Laboratory data

composition & method & volume of the unit cell \\
\hline
W2C (CdI2 type, P-3m1, 3 atoms per cell) & experiment & 36.67 Å³, or 12.22 Å³ per atom \\
CeAuSn (CaIn2 type, P63/mmc, 6 atoms per cell, X-ray powder diffraction) & experiment & 149.4 Å³, or 24.90 Å³ per atom \\